Crystal  Symmetry  Case  Method  Remark  Result
Pd5AgS  P4/mmm  -  PBEsol+DMFT  -  largest long-lived d-shell local moment in the paramagnetic state 0.018 Bohr magnetons; max. d-shell μ_inst 0.730 Bohr magnetons; quasi-particle mass in units of the bare band mass 1.071
VWAl  Cmcm  -  PBEsol+DMFT  -  largest long-lived d-shell local moment in the paramagnetic state 0.120 Bohr magnetons; max. d-shell μ_inst 1.787 Bohr magnetons; quasi-particle mass in units of the bare band mass 1.130
NiV2S6  C2/m  -  PBEsol+DMFT  -  largest long-lived d-shell local moment in the paramagnetic state 0.434 Bohr magnetons; max. d-shell μ_inst 1.828 Bohr magnetons; quasi-particle mass in units of the bare band mass 1.373
Cr2TiTaN4  Cm  -  PBEsol+DMFT  -  largest long-lived d-shell local moment in the paramagnetic state 2.617 Bohr magnetons; max. d-shell μ_inst 2.901 Bohr magnetons
ScTaCo4Ga2  P-6m2  -  PBEsol+DMFT  -  largest long-lived d-shell local moment in the paramagnetic state 0.371 Bohr magnetons; max. d-shell μ_inst 1.460 Bohr magnetons; quasi-particle mass in units of the bare band mass 1.534
W2TiSiC4  P3m1  (0001) plane strained biaxially by +2%  PBEsol+DMFT  -  largest long-lived d-shell local moment in the paramagnetic state 0.048 Bohr magnetons; max. d-shell μ_inst 1.475 Bohr magnetons; quasi-particle mass in units of the bare band mass 1.020
K2NaCrH6  Fm-3m  neutral Cr self-interstitial, 30 atoms per supercell  PBEsol+DMFT  -  largest long-lived d-shell local moment in the paramagnetic state 4.411 Bohr magnetons; max. d-shell μ_inst 4.477 Bohr magnetons
CdI2-type TiTe2  -  +1% strain applied along the [1-100] axis  PBEsol+DMFT  -  largest long-lived d-shell local moment in the paramagnetic state 0.114 Bohr magnetons; max. d-shell μ_inst 1.543 Bohr magnetons; quasi-particle mass in units of the bare band mass 1.154
MnBiNO  P4/nmm  P = 12 GPa  PBEsol+DMFT  -  largest long-lived d-shell local moment in the paramagnetic state 3.152 Bohr magnetons; max. d-shell μ_inst 3.425 Bohr magnetons
Ta5Mo2  C2/m  -  PBEsol+DMFT  -  largest long-lived d-shell local moment in the paramagnetic state 0.044 Bohr magnetons; max. d-shell μ_inst 1.707 Bohr magnetons; quasi-particle mass in units of the bare band mass 1.021
TiTa4Fe5  P4/mmm  -2.4% biaxial strain in the (001) plane  PBEsol+DMFT  -  largest long-lived d-shell local moment in the paramagnetic state 0.737 Bohr magnetons; max. d-shell μ_inst 1.801 Bohr magnetons; quasi-particle mass in units of the bare band mass 1.828
VIr3  Pm-3m  -  PBEsol+DMFT  -  largest long-lived d-shell local moment in the paramagnetic state 0.167 Bohr magnetons; max. d-shell μ_inst 1.816 Bohr magnetons; quasi-particle mass in units of the bare band mass 1.092
BaSrMn4O8  P-31m  -  PBEsol+DMFT  -  largest long-lived d-shell local moment in the paramagnetic state 3.786 Bohr magnetons; max. d-shell μ_inst 3.938 Bohr magnetons
V2MoS8  Cmm2  -  PBEsol+DMFT  -  largest long-lived d-shell local moment in the paramagnetic state 0.106 Bohr magnetons; max. d-shell μ_inst 1.738 Bohr magnetons; quasi-particle mass in units of the bare band mass 1.091
CaMn4Al8  I4/mmm  -  PBEsol+DMFT  not the ground state  largest long-lived d-shell local moment in the paramagnetic state 1.175 Bohr magnetons; max. d-shell μ_inst 2.250 Bohr magnetons
Ti3Pt  Pm-3n  at 3 GPa  PBEsol+DMFT  -  largest long-lived d-shell local moment in the paramagnetic state 0.191 Bohr magnetons; max. d-shell μ_inst 1.641 Bohr magnetons; quasi-particle mass in units of the bare band mass 1.202